Calculated properties

- WZnAl2 (Fmmm): r²SCAN+SOC cell volume V 233.3 Å³, number of formula units Z 4
- Cd5S4Te (R3m): MACE-MPA-0 (machine-learned potential) cell volume V (hexagonal axes, 30 atoms) 846.9 Å³
- tetragonal GdAlSi (I4₁md): r2SCAN meta-GGA cell volume V (Z = 4) 247.3 Å³
- cubic uranium dioxide (Fm3̄m): r²SCAN+U cell volume V 165.1 Å³, number of formula units Z 4
- cubic SrAg₆O₈ (Fm3̄m): r²SCANh cell volume V (60 atoms) 994.2 Å³, volume per atom 16.57 Å³
- monoclinic NaMoOBr₂F₃ (C2/m): rev-vdW-DF2 cell volume V (Z = 4) 631.4 Å³, volume per atom 19.73 Å³
- rhombohedral CoCu₃Be₈ (R3m): r2SCAN meta-GGA cell volume V (hexagonal axes, 36 atoms) 313.2 Å³
- rhombohedral Hg₂Zn₄S₅Se (R3m): Stillinger-Weber (force field) cell volume V (hexagonal axes, 36 atoms) 791.1 Å³
- tetragonal CoV (P4/mmm): PET-OMat-S (machine-learned potential) cell volume V (Z = 1) 23.36 Å³, volume per atom 11.68 Å³
- WTa2S4Se2 (P-6m2): r²SCAN+D3(BJ) cell volume V (9 atoms) 182.8 Å³
- Nb2RuAl3 (P63/mmc): MACE-MPA-0 (machine-learned potential) cell volume V (12 atoms) 190.4 Å³
- tetragonal PbSi₃ (P4̄m2): DFT (PBEsol) cell volume V (Z = 1) 96.56 Å³
- TiIrPd2Si4 (Pm): SevenNet-l3i5 (machine-learned potential) cell volume V 118.6 Å³, number of atoms in the cell 8, volume per atom 14.82 Å³
- tetragonal Ba₂LaAgF₈ (I4/mmm): r2SCAN meta-GGA cell volume V (24 atoms) 430.6 Å³, volume per atom 17.94 Å³
- NiO (Fm-3m): DFT (PBE) (remark: not the ground state) cell volume V 74.77 Å³, number of formula units Z 4
- monoclinic AgHg₂GaSeS₃ (Cm): r2SCAN meta-GGA cell volume V 393.1 Å³, number of formula units Z 2